[r²SCAN] orthorhombic WScP (Pnma): volume of the conventional unit cell = 189.5 Å³, number of atoms in the cell = 12, volume per atom = 15.79 Å³
[r²SCAN-L] ScTaZn4 (P63mc): unit cell volume (12 atoms) = 187.2 Å³, volume per atom = 15.60 Å³